Simulation summary

γ-TiAl / SCAN / unit cell volume: 32.05 Å³ / number of formula units Z: 1
Sc3AlN4 (scandium aluminum nitride) (Pm-3m) / RPBE / unit cell volume: 89.17 Å³ / number of formula units Z: 1
MoReS3Se (P3m1) / rVV10 / unit cell volume (Z = 1): 113.4 Å³
InAlN2 (P3m1) / r²SCAN+rVV10 / unit cell volume: 51.47 Å³ / number of atoms in the cell: 4
WIrGe (tungsten iridium germanide) (F-43m) / r²SCAN / unit cell volume: 206.8 Å³ / number of formula units Z: 4 / volume per atom: 17.23 Å³
Mn2FeGe (F-43m) / DFT-LDA (remark: doubtful) / unit cell volume: 173.7 Å³ / number of formula units Z: 4 / volume per atom: 10.86 Å³
Mn10Ge3Si3 (P-62m) / r²SCAN / unit cell volume: 212.5 Å³ / number of formula units Z: 1
Mg-Y-Au compound Mg3Y2Au2 (Cmmm) / HSE / unit cell volume: 338.6 Å³ / number of atoms in the cell: 14
LiN3 (lithium nitride) (R-3m) / GGA-PBEsol / unit cell volume (hexagonal axes): 130.8 Å³ / number of atoms in the cell: 12
ZrCo6As4 (zirconium cobalt arsenide) (P-6m2) / r²SCAN / unit cell volume: 142.9 Å³ / number of atoms in the cell: 11
Pb2SnTiO6 (lead tin titanium oxide) (Fm-3m) / GGA-PBE / unit cell volume: 538.4 Å³ / number of atoms in the cell: 40
Nb2WCN2 (P3m1) / GGA-PBEsol / unit cell volume: 63.42 Å³ / number of formula units Z: 1
CuH2OCl (Pmma) / r²SCAN / unit cell volume: 113.4 Å³ / number of formula units Z: 2 / volume per atom: 11.34 Å³
TaRh (P4/mmm) / GGA-PBEsol / unit cell volume (Z = 1): 30.92 Å³
Ga2CO (P-4m2) / AM05 / unit cell volume: 48.43 Å³ / number of atoms in the cell: 4
GeSi3C3Sn (P3m1) / PET-OMat-S (machine-learned potential) / unit cell volume (8 atoms): 113.7 Å³